Simulation summary

Fd-3m MgAl2O4(100) on P-3m1 CaMg2Sb2(0001) by r²SCAN+rVV10 with HSE06 band edges => valence offset (film less substrate) -5.07 eV, conduction offset (film less substrate) 1.02 eV
orthorhombic LaScO3(100)/cubic MgAl2O4(110) heterojunction by r²SCAN+rVV10 with HSE06 band edges => valence offset (film less substrate) 0.392 eV, conduction offset (film less substrate) -1.04 eV
F-43m BN(110) on P3121 AlPO4(10-10) by r²SCAN+rVV10 with HSE06 band edges => valence offset (film less substrate) 1.83 eV, conduction offset (film less substrate) -0.216 eV
tetragonal AlInP2(001) [zincblende (100)]/cubic AlAs(100) heterojunction, lattice match 2 by r²SCAN+rVV10 (remark: not checked against measurements) => valence offset (film less substrate) -0.10 eV, conduction offset (film less substrate) 0.04 eV
R-3c TeO3(10-11) on C2/m HgCdO2(11-1) by r²SCAN+rVV10 with HSE06 band edges => valence offset (film less substrate) -2.09 eV, conduction offset (film less substrate) -0.794 eV
cubic BeSe(110)/cubic ZnS(110) heterojunction by r²SCAN+rVV10 with dielectric-dependent hybrid r²SCAN band edges => valence offset (film less substrate) 0.42 eV
zinc-blende ZnTe(110)/cubic InAs(110) heterojunction by HSE06 hybrid DFT => valence offset (film less substrate) -0.11 eV
hexagonal BN(0001)/trigonal SrMg2N2(0001) heterojunction, lattice match 2 by r²SCAN+rVV10 with HSE06 band edges => valence offset (film less substrate) -1.36 eV, conduction offset (film less substrate) 1.21 eV
tetragonal CaMoO4(001)/tetragonal K2HgO2(001) heterojunction by r²SCAN+rVV10 with HSE06 band edges => valence offset (film less substrate) -1.63 eV, conduction offset (film less substrate) -0.101 eV
rock-salt KH(100)/cubic BaO(100) heterojunction by r²SCAN+rVV10 with HSE06 band edges => valence offset (film less substrate) -0.326 eV, conduction offset (film less substrate) 0.953 eV
R-3m RbLuS2(0001) on Pmn21 Ag3PSe4(010) by r²SCAN+rVV10 with HSE06 band edges => valence offset (film less substrate) 1.22 eV, conduction offset (film less substrate) 3.12 eV
tetragonal AlInAs2(100) [zincblende (110)]/stannite Cu2CdGeTe4(001) heterojunction by r²SCAN+rVV10 with HSE06 band edges => valence offset (film less substrate) -0.66 eV, conduction offset (film less substrate) 0.21 eV